* Hg2TeSe in #122: r2SCAN+rVV10 energy above the convex hull 17 meV/atom, atomization energy per atom 1.86 eV per atom, electronic density of states at the Fermi level N(EF) 0.006 per eV per atom, band-structure Sommerfeld coefficient γ_band 0.056 mJ/(mol K²), crystallographic density Dx 7.94 g/cc, ΔEf with SOC -0.206 eV per atom
* NbPd12Sn3 in #123: r2SCAN energy above the convex hull 1 meV/atom, atomization energy per atom 4.57 eV per atom, electronic density of states at the Fermi level N(EF) 0.19 per eV per atom, band-structure Sommerfeld coefficient γ_band 7.0 mJ/(mol K²), crystallographic density Dx 11.32 g/cc, ΔEf with SOC -0.481 eV per atom
* La12Ni5Sn in #71: r2SCAN energy above the convex hull 0.0 meV/atom, atomization energy per atom 4.40 eV per atom, electronic density of states at the Fermi level N(EF) 0.89 per eV per atom, band-structure Sommerfeld coefficient γ_band 37.8 mJ/(mol K²), crystallographic density Dx 6.62 g/cc, ΔEf with SOC -0.308 eV per atom
* La2FeIr3As4 in P-4m2: r2SCAN energy above the convex hull 100 meV/atom, atomization energy per atom 5.38 eV per atom, electronic density of states at the Fermi level N(EF) 0.43 per eV per atom, band-structure Sommerfeld coefficient γ_band 10.1 mJ/(mol K²), crystallographic density Dx 10.71 g/cc, ΔEf with SOC -0.835 eV per atom
* ZrTi4Te8 in #166: r2SCAN+rVV10 energy above the convex hull 71 meV/atom, atomization energy per atom 4.36 eV per atom, electronic density of states at the Fermi level N(EF) 0.44 per eV per atom, band-structure Sommerfeld coefficient γ_band 13.5 mJ/(mol K²), crystallographic density Dx 6.16 g/cc, ΔEf with SOC -0.836 eV per atom
* MnPt15Cu4 in P4/mmm: r2SCAN energy above the convex hull 3 meV/atom, atomization energy per atom 5.41 eV per atom, electronic density of states at the Fermi level N(EF) 0.76 per eV per atom, band-structure Sommerfeld coefficient γ_band 36.0 mJ/(mol K²), crystallographic density Dx 18.49 g/cc, ΔEf with SOC -0.195 eV per atom
* KNa3Zn2Ge2 in Pm: r2SCAN energy above the convex hull 22 meV/atom, atomization energy per atom 2.03 eV per atom, electronic density of states at the Fermi level N(EF) 0.02 per eV per atom, band-structure Sommerfeld coefficient γ_band 0.40 mJ/(mol K²), crystallographic density Dx 3.17 g/cc
* K3LiU2Te6 in #12: r2SCAN+rVV10 energy above the convex hull 8 meV/atom, atomization energy per atom 3.81 eV per atom, electronic density of states at the Fermi level N(EF) 0.21 per eV per atom, band-structure Sommerfeld coefficient γ_band 6.1 mJ/(mol K²), crystallographic density Dx 5.38 g/cc, ΔEf with SOC -1.207 eV per atom